First-principles data

| Formula | Symmetry | Case | experiment | Method | Remark | Result |
|---|---|---|---|---|---|---|
| RbLuMg3Se5 | R3m | - | - | r2SCAN+rVV10 | - | theoretical density 4.44 g/cm3; E_hull (compound itself excluded from the hull) 19 meV per atom; E_coh per atom 4.09 eV/atom |
| Zn2STe | R3m | +2.25% equibiaxial strain in (0001), other strain components zero | unstrained ZnS0.5Te0.5 (alloy): band gap = 2.36 eV | GGA-PBE | - | calculated band gap 0.42 eV |
| Cd5HgSe2Te4 | P3m1 | - | - | MS2 | doubtful: the gap is so narrow that the bands may be crossed or inverted | calculated lowest direct bandgap 0.108 eV |
| monoclinic indium monoselenide | - | isolated sheet, N = 2 layers | - | PBE+D3(BJ) | - | cleaving energy 0.51 J m⁻² |
| Rh3Te8 | R-3 | - | - | r2SCAN+rVV10 | - | theoretical density 8.19 g/cm3; E_hull (compound itself excluded from the hull) -19 meV per atom; E_coh per atom 3.82 eV/atom; total DOS at the Fermi energy 0.30 per eV per atom |
| Ca in 10 nm of Ga17In19N36 | - | - | - | VASP (HSE06 on PBE+U geometries) | - | defect level above the VBM 0.5157 eV; electron capture barrier 0.179 eV; log₁₀ of the Shockley-Read-Hall (SRH) carrier lifetime -7.48 s |
| GdLuFe4 | R-3m | - | - | r²SCAN | - | total magnetic moment per atom 0.07 μB per atom |
| PtHf2N2I4 | C2/m | - | - | derived from perturbation theory for the dielectric response (r2SCAN) | - | Δn (in-plane) 0.545 |